Computed values

rhombohedral K$_{2}$LaTlI$_{6}$ [R3] / r2SCAN / cell volume (hexagonal axes): 1491 Å³ / number of formula units Z: 3 / volume per atom: 49.69 Å³